Calculated properties

| compound | symmetry | theory | remark | result |
|---|---|---|---|---|
| beta-Cl2Cu5O8Se2 | - | r2SCAN | - | nearest neighbours (Se–O) 1.69 Å; nearest neighbours (Cu–O) 1.92 Å; nearest neighbours (Cu–Cl) 2.24 Å |
| Cu4GeTe5 | R-3m, rhombohedral | r2SCAN | doubtful | density of states within about 0.2 eV of the Fermi level 0.538 states/eV per atom |
| Hg2S2Se3Zn3 | R3m, rhombohedral | Stillinger-Weber (force field) | without LO-TO splitting | highest zone-center phonon frequency 425 cm-1 |
| CaSb3 | P-1, triclinic | r²SCAN+rVV10 | - | bulk modulus 37 GPa |